Calculated properties

Compound & Space group & Method & Largest atomic moment [μB] & Magnetisation [T] & Size of the spin polarisation at Fermi level [%] & Lead of parallel spins over the best other order [meV per magnetic atom] \\
\hline
LuHfC & P3m1 & r2SCAN & 0.31 & 0.11 & 9 & 2 \\